compound & space group & theory & result \\
\hline
LaIrAuSn2 & P21/m & r2SCAN & DOS(E$_F$) (with SOC) 0.49 per eV per atom \\
Sc4PdAu2Zn & R-3m & r2SCAN & DOS(E$_F$) (with SOC) 0.57 per eV per atom \\
PdCuAu & Cmcm & r2SCAN & DOS(E$_F$) (with SOC) 0.30 per eV per atom \\
YHfNi2Al4 & Amm2 & r2SCAN & DOS(E$_F$) (with SOC) 0.26 per eV per atom; atomisation energy per atom including spin-orbit effects 4.84 eV per atom \\
Ag$_2$InS$_4$Sn & Pmn2$_1$, no. 31 & r²SCAN+rVV10 & DOS(E$_F$) (with SOC) 0.19 per eV per atom \\
AsHfNi & P-6m2, no. 187 & r2SCAN & DOS(E$_F$) (with SOC) 0.59 per eV per atom \\
Au$_4$Ba$_3$Ge$_4$ & Immm, no. 71 & r2SCAN & DOS(E$_F$) (with SOC) 0.51 per eV per atom \\
AuGe$_4$La$_2$Pd$_3$ & P-4m2, no. 115 & r2SCAN & DOS(E$_F$) (with SOC) 0.42 per eV per atom \\
ordered Hf$_{0.5}$Ti$_{0.5}$Rh & P4/mmm, no. 123 & r2SCAN & DOS(E$_F$) (with SOC) 0.88 per eV per atom; atomisation energy per atom including spin-orbit effects 6.13 eV per atom \\
IrRh$_2$V$_3$ & Ima2, no. 46 & r2SCAN & DOS(E$_F$) (with SOC) 0.52 per eV per atom; atomisation energy per atom including spin-orbit effects 5.61 eV per atom \\
Ta6AlGe & Pm-3 & r2SCAN & DOS(E$_F$) (with SOC) 1.34 per eV per atom \\
Ba$_3$La$_3$Te$_8$Y & R-3m, no. 166 & r²SCAN+rVV10 & DOS(E$_F$) (with SOC) 0.36 per eV per atom \\